Task: estimate the r²SCAN result for an Er3Si5/AlGaAs2(001) Schottky junction.
Answer: interfacial energy σ -0.04 J/m^2

Q: What does r²SCAN give for Ni8Zn36Ga5 [P-43m]?
A: The avg. Bader vol. (Ni) is 12.9 Å^3, the avg. Bader vol. (Zn) is 13.6 Å^3 and the avg. Bader vol. (Ga) is 14.1 Å^3.

Task: estimate the r²SCAN result for Ag2Mg2SiO5 [Cc].
Answer: magnetization M 0.00 μ_B/atom

Task: estimate the mBEEF result for ordered SrRu2SiAs0.5P0.5 [Amm2] (-3% uniaxial strain along [010]).
Answer: DOS near EF (about ±0.2 eV) 0.450 states/eV per atom and axial stress under uniaxial loading (tensile positive) -7.556 GPa

Task: estimate the r2SCAN+rVV10 result for Li(110) on Mo2C(110) (ζ-Fe2N structure).
Answer: interfacial work of separation 2.40 J/m^2, work of adhesion (capped at twice the metal surface energy) 1.10 J/m^2, equilibrium contact angle 0 ° and interfacial separation 1.51 Å

Task: estimate the r2SCAN+rVV10 with HSE06 band edges result for a marcasite-type OsSb2(101)/cubic BaSnO3(100) stack.
Answer: barrier height for holes going from OsSb2 to BaSnO3 2.74 eV and barrier height for electrons going from BaSnO3 to OsSb2 1.04 eV

Task: estimate the r²SCAN result for the Pt5AgSi (112) surface [P4/mmm].
Answer: surface energy 1.53 J/m^2

Q: What does r²SCAN give for B substituting for Zn in BeZnS2 [I-42d] (1 in 8)?
A: The calculated widest DOS gap near the Fermi level EF is 3.077 eV and the calculated E_gap (HOMO-LUMO) is 0.000 eV.

Task: estimate the r²SCAN result for CaAu2GaGe [P4/nmm].
Answer: bulk modulus B 87 GPa

Q: What does r2SCAN+U give for CsW(PO4)2 [C2/m]?
A: The zz component of the P electric-field-gradient tensor in its principal axis system is -5.41 ×10²¹ V/m² and the EFG asymmetry (P) is 0.08.

Task: estimate the r²SCAN result for Ni2InSn [Pmmn].
Answer: zz component of the Ni electric-field-gradient tensor in its principal axis system -4.45 ×10²¹ V/m², EFG asymmetry (Ni) 0.00, abs(CQ) for Ni 17.4 MHz, max. NQR freq. (Ni) 8.72 MHz, zz component of the In electric-field-gradient tensor in its principal axis system 9.15 ×10²¹ V/m² and EFG asymmetry (In) 0.02

Task: estimate the rev-vdW-DF2 result for platinum disulfide (PtS2) [P6_3mc] (+0.8% biaxial strain in the (0001) plane).
Answer: strain energy per atom 1.450 meV per atom and mean biaxial stress (tension positive) 1.633 GPa

Q: What does DFT-LDA give for Li2SrSnTe3Se [Cm]?
A: The enthalpy of mixing ΔH_mix from the I-42m end members Li2SrSnSe4 and Li2SrSnTe4 is 7.646 meV per atom.

Q: What does r²SCAN give for Sr3PtAg [Cmmm]?
A: The volume-specific absorption cross-section σ_abs/V of a small sphere in H₂O (400–700 nm) is 39 μm²/μm³ and the volume-specific absorption cross-section σ_abs/V of a small sphere in H₂O (700–1350 nm) is 8.0 μm²/μm³.

Task: estimate the GGA-PBEsol result for Ru2Rh [C2/c].
Answer: DOS near EF (about ±0.2 eV) 0.861 states/eV per atom and ρ0λ averaged over transport directions 6.536 10⁻¹⁶ Ω m²

Q: What does optB86b-vdW give for molybdenum sesquisulfide (Mo2S3) [P2_1/m]?
A: The magnetization M is 0.00 μ_B/atom.

Task: estimate the r2SCAN+rVV10 shifted to the HSE06 gap result for Cs3Dy2YTe6 [C2/m] (remark: 4f levels left out).
Answer: calculated blueshift of the absorption onset from the bandgap 0.92 eV, direct absorption onset at α = 10 μm⁻¹ 2.91 eV, linear absorption coefficient (direct transitions, 589 nm) 0.00 per μm and ideal solar cell efficiency η (thickness L = 0.5 μm, direct absorption) 4.3 %

Task: estimate the r2SCAN+rVV10 with HSE06 band edges result for a cubic ZnTe(100)/hexagonal SrAgP(10-10) stack.
Answer: barrier height for holes going from ZnTe to SrAgP -0.972 eV and barrier height for electrons going from SrAgP to ZnTe 0.119 eV

Task: estimate the r²SCAN result for CaScTiIr2 [I-4m2].
Answer: L* 73, CIELAB a* 0.00, CIELAB b* 0.00 and C* 0.00

Q: What does mBEEF give for HfTiPdCu [P4mm]?
A: The DOS near EF (about ±0.2 eV) is 0.516 states/eV per atom and the Fermi-surface average of vF is 3.979 10⁵ m/s.

Task: estimate the PET-OMAD-S (machine-learned potential) result for CdHg5S3Se3 [Cm].
Answer: bulk modulus B 54 GPa

Task: estimate the r2SCAN+rVV10 result for Ba2GdInSe5 [Cmc2_1].
Answer: ΔE_hull 0.0 meV per atom, crystal binding energy relative to isolated atoms 4.69 eV/atom and crystallographic density Dx 5.81 g/cm³

Q: What does r2SCAN+U give for Zn2Mn3O8 [C2/m] (at 600 K)?
A: The cubic-to-harmonic force ratio in percent at classical thermal displacements is 20, the percent of heat-carrying phonon scattering due to four-phonon processes is 13 and the percent of lattice heat conduction due to interband phonon tunneling is 10.

Q: What does GGA-PBEsol give for Co3Ru3Al5Ge [Cmm2] (1 + 1 superlattice)?
A: The DOS near EF (about ±0.4 eV) is 0.534 states/eV per atom.